Simulation summary

formula, space group, method, heat capacity per unit mass at constant volume and 298 K [J/g·K]
Ca4 N4 Si1, #14, r2SCAN, 0.704